With r²SCAN+U+rVV10, we obtain for CsHoMnCl6 (No. 149) a unit cell volume (9 atoms) of 297.7 Å³.
Calculations on Ga4Al2P4S3 (Pmn21) with r²SCANh yield a volume of the unit cell of 546.5 Å³ and a number of atoms in the cell of 26.
With optB86b-vdW, we obtain for rhombohedral BiAlO3 a unit-cell volume (hexagonal axes, Z = 6) of 334.2 Å³.
With PET-MAD-S 1.6 (machine-learned potential), we obtain for Cs2N3Cl (No. 127) a conventional cell volume (12 atoms) of 314.0 Å³.